DFT results

Task: estimate the PBEsol result for MgPbP2 (space group I-42d).
Answer: cell volume 419.4 Å³ and number of formula units Z 4

Task: estimate the MACE-MPA-0 (machine-learned potential) result for Ir2GaAl (space group P4/mmm, tetragonal).
Answer: cell volume 55.65 Å³, number of formula units Z 1 and volume per atom 13.91 Å³

Q: What does r²SCAN give for Ca2PtH5 (space group Cmmm, orthorhombic)?
A: The cell volume is 364.5 Å³ and the number of atoms in the cell is 32.

Q: What does r²SCAN+rVV10 give for NaTaSb2 (space group R-3m, rhombohedral)?
A: The cell volume (hexagonal axes) is 291.2 Å³ and the number of atoms in the cell is 12.